Crystal, Space group, Functional, Result
Mg4P6N12S, "I-43m, no. 217", DFT (r2SCAN), unit cell volume 566.7 Å³; number of formula units Z 2
CsCl-type LiAg, -, PBE+D3(BJ), unit-cell volume (Z = 1) 29.24 Å³
Ba3InGa3, "C2/m, no. 12", DFT (r2SCAN), unit cell volume (28 atoms) 913.6 Å³
hexagonal manganese monoantimonide, -, optB88-vdW, cell volume V (Z = 2) 80.64 Å³
HfS3 (hafnium trisulphide), "P21/m, no. 11", MACE-MPA-0+D3(BJ) (machine-learned potential), unit cell volume (Z = 2) 157.9 Å³
TaNbN, P3m1, DFT-PBEsol, unit cell volume 39.95 Å³; number of atoms in the cell 3; volume per atom 13.32 Å³
SbAl4BAs6, "P3m1, no. 156", DFT (r2SCAN), cell volume 275.0 Å³; number of atoms in the cell 12
InGa6Sb7, "R3m, no. 160", DFT-PBE, "unit cell volume (hexagonal axes, 42 atoms) 1301 Å³"
MgCdTe2, "P3m1, no. 156", DFT-PBEsol, volume of the conventional unit cell 135.3 Å³; number of formula units Z 1; volume per atom 33.83 Å³
MoRu3, P-6m2, DFT (r2SCAN), cell volume V 56.08 Å³; number of atoms in the cell 4
Ca2SeI2, R-3m, rev-vdW-DF2, "volume of the unit cell (hexagonal axes, Z = 3) 503.2 Å³"
Ba6ZnGa2, "Immm, no. 71", DFT (r2SCAN), unit cell volume (36 atoms) 1585 Å³; volume per atom 44.03 Å³